Computed values

When tetragonal ScTi$_{2}$Mo (space group P4/mmm, #123) is calculated with r2SCAN meta-GGA, the J$_{s}$ is 0.23 T and the spin polarisation at the Fermi level is 37 %. When orthorhombic ordered K$_{0.5}$Li$_{0.5}$Br (space group Cmcm, #63) is calculated with r²SCAN+rVV10 shifted to the HSE06 gap, the n$_{∞}$ is 1.66, the clamped-ion dielectric permittivity ε(∞) is 2.76, the RI at 589 nm is 1.69, the long-wavelength refractive-index anisotropy is 0.008, the birefringence Δn at 589 nm is 0.007 and the V$_{d}$ is 39.